First-principles data

With PET-OMat-S (machine-learned potential), we obtain for orthorhombic Co<sub>2</sub>RhSc<sub>3</sub>Ge<sub>3</sub> [Amm2, #38] a unit cell volume (Z = 2) of 284.1 Å³.
With LDA, we obtain for InBN2 [R32] a unit cell volume (hexagonal axes) of 439.8 Å³, a number of atoms in the cell of 36 and a volume per atom of 12.22 Å³.
Calculations on triclinic Si<sub>10</sub>GeCSn<sub>8</sub> [P1, #1] with r²SCAN+SOC yield a unit cell volume of 483.7 Å³, a number of formula units Z of 1 and a volume per atom of 24.19 Å³.
Calculations on tetragonal lead titanate with SCAN yield a unit cell volume (Z = 1) of 65.30 Å³ and a volume per atom of 13.06 Å³.
Calculations on rhombohedral MgCaS<sub>2</sub> [R-3m, #166] with HSE yield a unit cell volume (hexagonal axes) of 243.0 Å³ and a number of atoms in the cell of 12.
Calculations on half-Heusler CoZrAs with RPBE yield a unit cell volume of 203.1 Å³ and a number of formula units Z of 4.
With r²SCAN+rVV10, we obtain for tetragonal Sn<sub>2</sub>CS<sub>2</sub> [I4/mmm, #139] a unit cell volume (Z = 2) of 180.6 Å³.
Calculations on tetragonal CuZrMg [P4/nmm, #129] with rev-vdW-DF2 yield a unit cell volume (6 atoms) of 113.6 Å³.
Calculations on triclinic Ta<sub>2</sub>La<sub>4</sub>Na<sub>2</sub>S<sub>11</sub>O [P1, #1] with PET-OMat-S (machine-learned potential) yield a unit cell volume (Z = 1) of 459.8 Å³.
Calculations on Sr8InGa2 [Imm2] with r²SCAN yield a unit cell volume of 863.5 Å³ and a number of atoms in the cell of 22.
With r²SCAN, we obtain for C15 PrFe2 [Fd-3m] a unit cell volume of 429.1 Å³ and a number of formula units Z of 8.
Calculations on orthorhombic AlW [Pmma, #51] with r²SCAN+D3(BJ) yield a unit cell volume of 60.28 Å³ and a number of formula units Z of 2.
Calculations on cubic PbTh [Fm-3m, #225] with GGA-PBEsol yield a unit cell volume of 262.1 Å³ and a number of atoms in the cell of 8.
With r²SCAN+rVV10, we obtain for Y2CI2 [P-3m1] a unit cell volume (Z = 1) of 134.9 Å³.
Calculations on PbMg2Se2Te [Immm] with GGA-PBEsol yield a unit cell volume of 303.5 Å³, a number of atoms in the cell of 12 and a volume per atom of 25.30 Å³.
Calculations on tetragonal Mn<sub>4</sub>LaPrSi<sub>4</sub> [P4/mmm, #123] with GGA-PBE yield a unit cell volume of 169.1 Å³ and a number of formula units Z of 1.
With r²SCAN+D3(BJ)-ATM, we obtain for rhombohedral ZnYAsO [R-3m, #166] a unit cell volume (hexagonal axes, 24 atoms) of 412.9 Å³ and a volume per atom of 17.20 Å³.
With PET-MAD-S 1.6 (machine-learned potential), we obtain for SnSi5C2Ge4 [Cm] a unit cell volume of 434.3 Å³ and a number of formula units Z of 2.
Calculations on Hf2ON2H2 [R-3m] with r²SCAN+D4 yield a unit cell volume (hexagonal axes, 21 atoms) of 214.6 Å³ and a volume per atom of 10.22 Å³.
With PET-MAD-S 1.6 (machine-learned potential), we obtain for orthorhombic Zn<sub>2</sub>Ti<sub>3</sub>TaSi<sub>2</sub> [Cmme, #67] a unit cell volume of 477.9 Å³ and a number of atoms in the cell of 32.
With SevenNet-l3i5 (machine-learned potential), we obtain for monoclinic PtNiFe<sub>2</sub>B<sub>4</sub> [Pm, #6] a unit cell volume (Z = 1) of 71.70 Å³ and a volume per atom of 8.963 Å³.
Calculations on tetragonal CdMg<sub>2</sub>PI<sub>2</sub>Cl [P4/mmm, #123] with PET-OMat-S (machine-learned potential) yield a unit cell volume of 188.9 Å³ and a number of formula units Z of 1.
With PET-OMAD-S (machine-learned potential), we obtain for rhombohedral WY<sub>6</sub>O<sub>12</sub> [R-3, #148] a unit cell volume (hexagonal axes, 57 atoms) of 756.1 Å³.
Calculations on orthorhombic PdPtFe<sub>2</sub> [Pmmm, #47] with GGA-PBEsol yield a unit cell volume (4 atoms) of 53.25 Å³.